Calculations on Cr on Sc's site in ScVO2(SeO3)2 (P21/c) with r²SCAN with HSE06 band edges yield an unpaired-electron count n_unp at a net charge of +2 of 1, an unpaired-electron count n_unp at a net charge of +1 of 2 and an unpaired-electron count n_unp at a net charge of 0 of 3.
With r²SCAN+rVV10 with HSE06 band edges, we obtain for antisite Sb on the Se sublattice (Sb_Se) in YSbSe₃ (P2₁/m, No. 11) (Wyck. 2e, frac. coords [0.42, 0.25, 0.34]) an unpaired-electron count n_unp at a net charge of 0 of 1 and an unpaired-electron count n_unp at a net charge of -1 of 0.00.
Calculations on substitutional N on the S site (N_S) in kiddcreekite WSnCu₆S₈ (Wyck. 16e, frac. coords [0.88, 0.88, 0.88]) with r²SCAN with HSE06 band edges yield an unpaired-electron count n_unp at a net charge of 0 of 1 and an unpaired-electron count n_unp at a net charge of -1 of 0.00.
Calculations on a Si vacancy (V_Si) in PtSiSb (Pbca, No. 61) with r²SCAN with HSE06 band edges yield an unpaired-electron count n_unp at a net charge of 0 of 0.00 and an unpaired-electron count n_unp at a net charge of -1 of 1.